First-principles data

Crystal & Space group & Case & experiment & Theory & Remark & Result \\
\hline
NaLiS$_2$ & #156 & - & - & TPSS & - & average electron effective mass 0.48 m0 \\
LiCrTeSe & #160 & - & - & r2SCAN+rVV10 & - & largest atom-resolved magnetic moment 3.05 Bohr magnetons; saturation magnetic polarisation J$_s$ 0.00 T; E(lowest non-FM order) − E(FM) -2 meV per magnetic atom \\
ZnVO$_2$(PO$_4$) & #1 & - & - & r2SCAN & - & density 3.05 g/cm3; energy above the lowest-energy combination of other phases 16 meV atom⁻¹; cohesion energy 5.24 eV per atom \\
KPdF3 & Pnma & - & density = 4.4 g/cm³ (orthorhombic, GdFeO3 type, calculated from X-ray cell) & r2SCAN & - & density 4.39 g/cm3; cohesion energy 3.59 eV per atom \\
SnSi$_3$O$_8$ & #42 & at 3 GPa & - & WC & doubtful & reciprocal of the direction-averaged inverse hole effective mass 1.892 m0 \\
Ta$_2$N$_3$ & #115 & - & - & r2SCAN & - & density 13.14 g/cm3; energy above the lowest-energy combination of other phases 43 meV atom⁻¹; cohesion energy 7.30 eV per atom; total density of states (TDOS) at E$_F$ 0.20 per eV per atom \\
Cs$_2$HgO$_2$ & #139 & - & - & PBEsol & - & min. optical phonon freq. at Γ (imag. as negative) 47.34 1/cm; direction-averaged lattice contribution to the thermal conductivity at 300 K 1.111 W/(m K); phonon thermal conductivity perpendicular to the c-axis at 300 K 0.882 W/(m K); mean κ$_{lat}$ of the monoisotopic crystal at T = 300 K 1.112 W/(m K) \\
hexagonal Li3P & P63/mmc & +1% biaxial strain in the (11-20) plane & - & PBEsol & - & average electron effective mass 0.29 m0 \\